We ran HSE06 on the Ge vacancy in Bi$_2$GeO$_5$ in Cmc2$_1$ and found that its transition level ε(−4/0) measured from the VBM is 2.02 eV and its transition level ε(−4/0) measured down from the CBM is 1.77 eV.
We ran r2SCAN with HSE06 band edges on an interstitial H atom in open-framework Si (Si24) and found that its transition level ε(−1/+1) measured from the VBM is 0.63 eV and its transition level ε(−1/+1) measured down from the CBM is 0.41 eV.
When a Re-for-W substitution in ZnWN$_2$ in P6$_3$/mmc is calculated with HSE06 (remark: further charges may be stable), the transition level ε(0/+1) measured from the VBM is 0.96 eV and the donor ionization energy (0/+1) is 0.00 eV.
When Si on Al's site in Al4SnO7 in Pmn21 (site 4b at 0.12 0.17 0) is calculated with DD-RSH-CAM, the transition level ε(0/+1) measured from the VBM is 4.82 eV and the donor ionization energy (0/+1) is 1.40 eV.
When an interstitial Cr atom in sinoite (Si$_2$ON$_2$) is calculated with HSE06 (remark: further charges may be stable), the transition level ε(−3/−2) measured from the VBM is 6.30 eV and the transition level ε(−3/−2) measured down from the CBM is 0.29 eV.
We ran r2SCAN+rVV10 with HSE06 band edges on antisite In on the Ag sublattice in AgIn$_3$P$_2$Te$_2$ in P$\bar{4}$m2 (remark: further charges may be stable) and found that its transition level ε(0/+2) measured from the VBM is 0.67 eV and its transition level ε(0/+2) measured down from the CBM is 0.05 eV.
We ran DD-RSH-CAM on interstitial H in KSnO(PO4) in Pna21 and found that its transition level ε(−1/+1) measured from the VBM is 6.16 eV and its transition level ε(−1/+1) measured down from the CBM is 1.63 eV.
We ran PBE0 on the vacancy-Ti pair (V$_{\mathrm{Si}}$–Ti$_{\mathrm{Hf}}$) in zircon-type HfSiO$_4$ (remark: Ti_Hf–v_Si can rearrange into a lower defect) and found that its transition level ε(−3/−1) measured from the VBM is 3.30 eV.